Computed values

Ga3AlN4 (I-42m) by CHGNet 0.3.0 (machine-learned potential) => lowest optical phonon at the zone centre (negative if imaginary) 155.5 cm⁻¹
rhombohedral Sr2AuP (R3m) by DFT (r2SCAN) => lowest optical phonon at the zone centre (negative if imaginary) 56.24 cm⁻¹, mean lattice thermal conductivity at 300 K 1.185 W/(m K), lattice thermal conductivity across the c axis at 300 K 1.314 W/(m K), mean lattice thermal conductivity at 300 K with a single isotope of each element 1.186 W/(m K)
tetragonal Sb4AlNAs4 (I-4), uniaxial strain ε = +0.5% along [110] by DFT (r2SCAN) => lowest optical phonon at the zone centre (negative if imaginary) 58.38 cm⁻¹
triclinic Cu2ZnSnS3Se (P1), uniaxial strain ε = +1% along [010] by DFT (r2SCAN) => lowest optical phonon at the zone centre (negative if imaginary) 69.95 cm⁻¹
rhombohedral KNa2BiBr6 (R3), under biaxial strain of +1.6% in the (0001) plane by MACE-MPA-0 (machine-learned potential) => lowest optical phonon at the zone centre (negative if imaginary) 40.75 cm⁻¹
Cd3ZnSe3Te (Cm), +0.75% uniaxial strain along [100] by DFT (r2SCAN) => lowest optical phonon at the zone centre (negative if imaginary) 30.23 cm⁻¹
tetragonal ordered Hg0.6Zn0.4S (I-4m2) by DFT-PBEsol => lowest optical phonon at the zone centre (negative if imaginary) 23.07 cm⁻¹, onset of strong absorption (10 per μm) 1.951 eV, reflectance at 589 nm 28.03 %, refractive index at 589 nm 3.132, extinction coefficient at 589 nm 0.577, refractive index at 193 nm 2.077
orthorhombic CsMgAgS2 (Cmme) by DFT (r2SCAN) => lowest optical phonon at the zone centre (negative if imaginary) 32.19 cm⁻¹, mean electronic relative permittivity 4.109, long-wavelength refractive index (mean over directions) 2.027
hexagonal TiAgIn (P63/mmc) by PET-OMat-S (machine-learned potential) => lowest optical phonon at the zone centre (negative if imaginary) 41.46 cm⁻¹
orthorhombic Mn2IrB2 (Cmmm) by DFT (r2SCAN) => lowest optical phonon at the zone centre (negative if imaginary) 177.8 cm⁻¹
rhombohedral KNaBa2Br6 (R3) by DFT-PBEsol => lowest optical phonon at the zone centre (negative if imaginary) 38.47 cm⁻¹, mean electronic relative permittivity 2.884, long-wavelength refractive index (mean over directions) 1.698, birefringence (extraordinary less ordinary index) -0.010
orthorhombic NbVN2 (Imm2) by SevenNet-l3i5 (machine-learned potential) => lowest optical phonon at the zone centre (negative if imaginary) 118.9 cm⁻¹
LaHS2 (P21/m), -1% uniaxial strain along [100] by HISS => lowest optical phonon at the zone centre (negative if imaginary) 71.25 cm⁻¹
hexagonal Sr2Zn2Sb2O (P63/mmc) by DFT (r2SCAN) => lowest optical phonon at the zone centre (negative if imaginary) 39.49 cm⁻¹, mean lattice thermal conductivity at 300 K 3.725 W/(m K), lattice thermal conductivity across the c axis at 300 K 4.069 W/(m K), lattice thermal conductivity along the c axis at 300 K 3.037 W/(m K), mean lattice thermal conductivity at 300 K with a single isotope of each element 3.764 W/(m K)
monoclinic TlScCl2F4 (C2/m) by DFT-PBEsol => lowest optical phonon at the zone centre (negative if imaginary) 59.03 cm⁻¹, mean electronic relative permittivity 3.219, long-wavelength refractive index (mean over directions) 1.794
VCo3S4 (P-43m) by hybrid DFT (HSE06) => lowest optical phonon at the zone centre (negative if imaginary) -85.79 cm⁻¹
tetragonal NbFePt2 (P4/mmm), in the NbZnPt2 lattice by DFT (r2SCAN) => lowest optical phonon at the zone centre (negative if imaginary) 72.82 cm⁻¹
tetragonal LiCdPTe4 (I-4), uniaxial strain ε = -2.4% along [110] by HSE12 => lowest optical phonon at the zone centre (negative if imaginary) 28.29 cm⁻¹
hexagonal TiSn (P63/mmc) by PET-OMAD-S (machine-learned potential) => lowest optical phonon at the zone centre (negative if imaginary) 127.7 cm⁻¹
trigonal Nb3Al3Si2C4 (P-3m1) by DFT-PBEsol => lowest optical phonon at the zone centre (negative if imaginary) 39.72 cm⁻¹
tetragonal InYSn2 (P4/mmm) by DFT (r2SCAN) => lowest optical phonon at the zone centre (negative if imaginary) 61.62 cm⁻¹
Na2ZnCl4 (Cmmm) by DFT-PBEsol => lowest optical phonon at the zone centre (negative if imaginary) 74.62 cm⁻¹, mean electronic relative permittivity 2.746, long-wavelength refractive index (mean over directions) 1.657
r-boron nitride, uniaxial strain ε = +2% along [11-20] by r²SCAN+rVV10 => lowest optical phonon at the zone centre (negative if imaginary) 764.3 cm⁻¹, mean lattice thermal conductivity at 300 K 355.9 W/(m K), lattice thermal conductivity across the c axis at 300 K 527.5 W/(m K), mean lattice thermal conductivity at 300 K with a single isotope of each element 416.7 W/(m K); vs measured: unstrained BN (phase not stated): thermal conductivity 60 W/(m K) (ceramic, 298 to 373 K), thermal conductivity 390 W/(m K) (polycrystal, in the basal plane, 300 K, pyrolytic, 4.4% porosity)
tetragonal La2HfN2S2 (I4/mmm) by MACE-MPA-0 (machine-learned potential) => lowest optical phonon at the zone centre (negative if imaginary) 73.47 cm⁻¹